First-principles data

wurtzite GaN (P63mc), Ge on Ga's site by HSE06 (remark: further charges may be stable) => (0/+) donor level below the conduction band 0.03 eV [experimental value: GaN (P63mc): defect level below the conduction band = 30 meV, or 0.03 eV (for Ge, donor, Ga site, optical studies)]